Simulation summary

formula; space group; system; theory; remark; result; experimental value
rhombohedral ScNbC2; R-3m; -; r2SCAN meta-GGA; -; "spectral bandwidth of optical hyperbolicity 0.00 eV; C* value in CIELAB colour space 7; lightness index L* 74; a* (CIE 1976 L*a*b*) 0.00; colour coordinate b* 7; minimum plasma frequency over polarization directions 3.33 eV"; -
1T-tin disulfide; -; at 1.5 GPa; PET-MAD-S 1.6+D3(BJ) (machine-learned potential); -; cell volume per atom 22.0 A^3/atom; -
cubic BiCu3Ir4O12; Im-3; -; r2SCAN meta-GGA; the magnetic order is undecided; "largest atomic magnetic moment 0.59 Bohr magnetons; Js 0.32 T; magnitude of the spin polarization at the Fermi level 42 %; energy of the lowest non-ferromagnetic order relative to the ferromagnetic state 3 meV per magnetic atom"; -
rhombohedral MnNbI6; R3; -; r2SCAN+U+rVV10; -; formation enthalpy -0.65 eV atom⁻¹; -
Ti2NbRe; Fm-3m; -; r2SCAN meta-GGA; -; "spectrally averaged (700–1350 nm) volume-normalised absorption of a small nanosphere in water 5.6 μm² per μm³; spectrally averaged (400–700 nm) volume-normalised absorption of a small nanosphere in water 13.0 μm² per μm³"; -
rhombohedral TlSmSe2; R-3m; temperature: 300, carriers: holes, doping: 19; AMSET in r2SCAN with spin-orbit coupling; -; Seebeck coefficient calculated with AMSET at 300 K and a hole concentration of 10¹⁹ cm⁻³ 150 μV/K; -
BaPb3; P63/mmc; -; r2SCAN meta-GGA; -; "density 9.13 g/cm^3; atomization energy per atom 3.11 eV atom⁻¹; DOS at EF 0.43 per eV per atom"; BaPb3 (Mg3In type, R-3m): density 9.62 g/cm³ (single crystal, X-ray density, single-crystal X-ray diffraction)
triclinic Cr2O3(SO4)2; P-1; -; r2SCAN+U; -; density 3.22 g/cm^3; -
rhombohedral La2LuScO6(01-12); R3; -; r2SCAN meta-GGA; may be polar; surface energy per unit area 1.24 J/m²; -
tetragonal CsAuCl3 perovskite; I4/mmm; -; r2SCAN+D4; -; electron band mass 0.18 m_e; -
trigonal KCoW2O8; P-3m1; -; r2SCAN meta-GGA; -; "density 5.29 g/cm^3; decomposition energy ΔEd (compound minus competing phases) 85 meV per atom; atomization energy per atom 5.75 eV atom⁻¹"; -
cubic Tl3NbTe4; I-43m; temperature: 600, doping: 21; scattering in proportion to the density of states in r2SCAN with spin-orbit coupling; -; "n-type Seebeck coefficient S (n = 10²¹ cm⁻³, T = 600 K, τ⁻¹ ∝ DOS) -69 μV/K; p-type Seebeck coefficient S (p = 10²¹ cm⁻³, T = 600 K, τ⁻¹ ∝ DOS) 71 μV/K"; -
tetragonal TaNi2; I4/mmm; -; DFT (PBE); -; "electronic density of states near the Fermi level (within about 0.2 eV) 0.446 states/eV per atom; average vF 4.119 10⁵ m/s"; -
rock-salt SrTe; Fm-3m; -2% uniaxial strain along [001]; DFT (PBEsol); without LO-TO splitting; maximum zone-center phonon frequency (no LO-TO splitting) 138 cm⁻¹; -
tetragonal MgZnTe2; P-4m2; under biaxial strain of +1% in the (001) plane, other dimensions fixed; DFT (PBEsol); -; "hole effective mass (harmonic mean over directions) 0.277 m_e; E(ε) − E(0) 1.592 meV per atom; average of the two in-plane principal stresses (tension taken as positive) 0.876 GPa"; -
rhombohedral Cu3MgS8; R-3; -; r2SCAN meta-GGA; -; net spin moment 0.00 Bohr magnetons per atom; -
orthorhombic CsBC7; Amm2; -; DFT (PBEsol); -; "computed largest gap near EF 0.418 eV; computed energy gap between occupied and unoccupied states 0.418 eV"; -
tetragonal Sr2MgH2O2; I4/mmm; -; r2SCAN meta-GGA; -; "density 4.22 g/cm^3; atomization energy per atom 4.15 eV atom⁻¹"; -
monoclinic InGaSeTe; C2; -; HSE06@PBE; -; computed lowest direct band-gap energy E_dir 0.920 eV; -
nitratine (NaNO3); R-3c; -; SCAN; doubtful; hole effective mass (harmonic mean over directions) 6.748 m_e; -
K2SrCdSb2; Pmc21; -; r2SCAN+rVV10; -; "density 4.36 g/cm^3; atomization energy per atom 2.57 eV atom⁻¹"; -
monoclinic Sr2ScSbO6; C2/m; -; HSE06 hybrid DFT; -; computed band gap 5.68 eV; -
trigonal Na2Ga3N3; P3m1; -; r2SCAN meta-GGA; -; formation enthalpy -0.40 eV atom⁻¹; -
B2 ruthenium monosilicide; -; -; DFT (PBEsol); -; electrical resistivity at 300 K 4.5 uOhm cm; -